At the r²SCAN with HSE06's shift level, In16Ge12Te72 glass (remark: a learned potential made the glass) shows a refractive index at 1550 nm of 4.311. According to PET-OMat-S (machine-learned potential), tetragonal PdPtGe (space group P4/nmm, no. 129) has an E_f of -0.45 eV atom⁻¹. At the r²SCAN level, LaCu2Al4Si (space group Pmm2) shows a plasma frequency ωp of 4.10 eV, a Fermi velocity vF (rms) of 7.49 ×10⁵ m/s, a λ × ρ0 of 24.7 ×10⁻¹⁶ Ω m², a minimum plasma frequency of 1.97 eV, a ħω_p (max) of 5.20 eV and an electrical resistivity times electron mean free path (ρ·λ) for transport along the best axis of 16.2 ×10⁻¹⁶ Ω m². According to r²SCAN+rVV10, a rhombohedral YOF(0001)/hexagonal TlInS2(0001) stack has an interface separation energy of 0.21 J/m^2, a shortest film–substrate distance of 3.20 Å and an interface dipole Δ of -0.15 eV.